trigonal Fr3Ce(PO4)2 (space group No. 164) | r2SCAN+U | magnetic moment on the cerium atom 0.95 μ_B